Crystal	Symmetry	Method	Mean net atomic charge of Ba from Bader analysis [e]	Mean net atomic charge of Y from Bader analysis [e]	Mean net atomic charge of Sc from Bader analysis [e]	Mean net atomic charge of O from Bader analysis [e]
ScYBa<sub>2</sub>O<sub>5</sub>	Cmc2<sub>1</sub>	r2SCAN	1.52	2.17	2.01	-1.44